Computed values

When Mn3Ir [P6_3/mmc, No. 194] is calculated with r2SCAN, the TDDFT absorption depth at 30.4 nm is 20.6 nm, the TDDFT absorption depth at 58.4 nm is 6.6 nm, the R(30.4 nm) from TDDFT is 0.59 % and the R(58.4 nm) from TDDFT is 14.9 %.